Computed values

Ta8Sn (I4/mmm) was studied in DFT-r2SCAN, where its unit cell volume equals 331.7 Å³ and its number of atoms in the cell equals 18.
Within PET-OMat-S (machine-learned potential), Co2Al2Pb (P-3m1) is found to have a unit cell volume (Z = 1) of 79.13 Å³ and a volume per atom of 15.83 Å³.